Simulation summary

With r2SCAN, we obtain for cubic As4ScTh3 (#221) a unit cell volume of 208.9 Å³ and a number of atoms in the cell of 8. Calculations on fcc strontium with r²SCAN0 yield a conventional cell volume of 233.0 Å³ and a number of atoms in the cell of 4. Calculations on monoclinic ClF5Ti2 (#12) with r²SCAN+rVV10 yield a cell volume V (32 atoms) of 498.6 Å³. Calculations on Li2BaY2Sc2Te6 (R-3m) with r2SCAN yield a cell volume (hexagonal axes, 39 atoms) of 1104 Å³ and a volume per atom of 28.32 Å³. Calculations on tetragonal O4SrTc (#88) with PBE yield a unit-cell volume (Z = 4) of 364.3 Å³. Calculations on Ga3AlPSb3 (Pmm2) with HSE06 yield a cell volume of 213.1 Å³ and a number of atoms in the cell of 8. With PBEsol, we obtain for orthorhombic NbSi2Ti (#25) a unit cell volume of 59.33 Å³ and a number of atoms in the cell of 4. With MACE-MPA-0 (machine-learned potential), we obtain for trigonal GeO6PbTe (#149) a unit-cell volume of 128.7 Å³ and a number of formula units Z of 1.